Within PET-OMAD-S (machine-learned potential), orthorhombic As2 B4 In1 P3 [Imm2] is found to have a wavenumber of the lowest-lying optical phonon at the Brillouin zone centre (negative if imaginary) of 76.78 1/cm.

Within GFN1-xTB (tight binding), Ge3C [P-3m1] is found to have a wavenumber of the lowest-lying optical phonon at the Brillouin zone centre (negative if imaginary) of 41.56 1/cm.

Within PET-OMat-S (machine-learned potential), AuSnSb2 [Cmmm] (at 1 GPa) is found to have a wavenumber of the lowest-lying optical phonon at the Brillouin zone centre (negative if imaginary) of 52.82 1/cm.

hexagonal Nb-Ir-Zn compound NbIrZn [P-62m] was studied in DFT (PBEsol), where its wavenumber of the lowest-lying optical phonon at the Brillouin zone centre (negative if imaginary) equals 45.21 1/cm.

Within DFT (PBEsol), orthorhombic Na2LiTlI4 (sodium lithium thallium iodide) [Cmmm] (-1% biaxial strain in the (010) plane) is found to have a wavenumber of the lowest-lying optical phonon at the Brillouin zone centre (negative if imaginary) of 30.74 1/cm, a relative permittivity εr (electronic contribution, averaged over directions) of 4.491 and a directionally averaged long-wavelength refractive index of 2.119.

rhombohedral Al2 B1 Ga1 N4 [R3m] was studied in DFT (PBEsol), where its wavenumber of the lowest-lying optical phonon at the Brillouin zone centre (negative if imaginary) equals 121.3 1/cm.

Within DFT (PBEsol), tetragonal LaLuP2 (lanthanum lutetium phosphide) [P4/mmm] is found to have a wavenumber of the lowest-lying optical phonon at the Brillouin zone centre (negative if imaginary) of 85.21 1/cm.

rhombohedral Ba2LaTaO6 (barium lanthanum tantalum oxide) [R-3] was studied in DFT (PBEsol), where its wavenumber of the lowest-lying optical phonon at the Brillouin zone centre (negative if imaginary) equals 32.09 1/cm, its relative permittivity εr (electronic contribution, averaged over directions) equals 4.734, its directionally averaged long-wavelength refractive index equals 2.176 and its birefringence n∥ − n⊥ relative to the optic axis equals -0.032.

Within DFT (PBEsol), trigonal Al6 As5 Sb1 [P3m1] (+1.5% biaxial strain in the (0001) plane) is found to have a wavenumber of the lowest-lying optical phonon at the Brillouin zone centre (negative if imaginary) of 39.76 1/cm, a lattice thermal conductivity at 300 K, averaged over x, y and z of 33.64 W m-1 K-1, an in-plane (⊥ c) lattice thermal conductivity at 300 K of 40.35 W m-1 K-1 and an average lattice thermal conductivity of the isotopically pure crystal at 300 K of 33.85 W m-1 K-1.

Within SevenNet-l3i5 (machine-learned potential), monoclinic Ta-Cr-Mo compound TaCr2Mo8 [C2/m] is found to have a wavenumber of the lowest-lying optical phonon at the Brillouin zone centre (negative if imaginary) of 94.11 1/cm.

monoclinic MgMoO4 (magnesium molybdenum oxide) [P21/c] was studied in DFT (PBEsol), where its wavenumber of the lowest-lying optical phonon at the Brillouin zone centre (negative if imaginary) equals 13.97 1/cm.

monoclinic In2 Li2 S1 Se4 Zn1 [Cm] was studied in DFT (r2SCAN), where its wavenumber of the lowest-lying optical phonon at the Brillouin zone centre (negative if imaginary) equals 37.51 1/cm, its relative permittivity εr (electronic contribution, averaged over directions) equals 5.529 and its directionally averaged long-wavelength refractive index equals 2.351.